{"compound": "Cs2PdI2Cl4(100) surface", "space_group": "No. 139", "system": "d_slab = 8.0 Å", "method": "HISS", "surface ionization energy [eV]": 7.44}
{"compound": "CaYAuTe3(001) surface", "space_group": "No. 11", "system": "terminated by 2 Te over Y, from the bulk band edges", "method": "r2SCAN+rVV10", "surface ionization energy [eV]": 4.80}
{"compound": "LaMoO4F", "space_group": "C2/m", "system": "(001) surface, ending in O over Mo, from the bulk band edges", "method": "r²SCAN", "surface ionization energy [eV]": 8.94}
{"compound": "Sr4NiO6(10-11) surface", "space_group": "No. 167", "system": "terminated by half a plane of Ni over O, from the bulk band edges", "method": "HSE", "surface ionization energy [eV]": 5.73}
{"compound": "Sr3MgTa2O9", "space_group": "P-3m1", "system": "(10-10) surface, ending in half a plane of SrMgO over 2 O, from the bulk band edges", "method": "HSE", "surface ionization energy [eV]": 5.83}
{"compound": "ZnMoN2(11-20) surface", "space_group": "No. 186", "system": "d_slab = 4.3 Å", "method": "HSEsol", "surface ionization energy [eV]": 5.22}
{"compound": "MgHg4Te5(010) surface", "space_group": "No. 160", "system": "d_slab = 4.6 Å", "method": "HSE", "surface ionization energy [eV]": 5.61}
{"compound": "Mg2B24C(110) surface", "space_group": "No. 118", "system": "terminated by B over Mg, from the bulk band edges", "method": "HSE", "surface ionization energy [eV]": 4.86}